| Formula | Space group | Method | Vibrational frequency with the highest IR intensity [cm^-1] | Intensity of the strongest IR band [km/mol] | Combined IR intensity of all vibrational modes [km/mol] | max. polar LO freq. [cm^-1] | observed |
|---|---|---|---|---|---|---|---|
| ZnO | P3m1 | r2SCAN meta-GGA | 395 | 661 | 1011 | 564 | ZnO (P63mc): zone-centre LO phonon 575 cm⁻¹ (A1, approximate, 0.2-0.8 at.% Mn-implanted, annealed at 700 °C, Raman scattering) |
| La2AlCrO6 | C2/m | r2SCAN+U and HSE06 | 397 | 1256 | 9648 | 736 | - |
| CsCd4As3 | P4/mmm | r2SCAN+rVV10 and r2SCAN | 106 | 1174 | 1829 | 191 | - |
| YAP (YAlO3) | - | r2SCAN meta-GGA | 442 | 757 | 4313 | 762 | - |